First-principles data

Compound & Symmetry & Functional & Result \\
\hline
tetragonal In1 Ti3 & I4/mmm, No. 139 & HISS & unit cell volume (Z = 2) 142.0 Å³ \\
Mg3CdSTe3 & R3m & r2SCAN & unit cell volume (hexagonal axes) 746.2 Å³; number of formula units Z 3 \\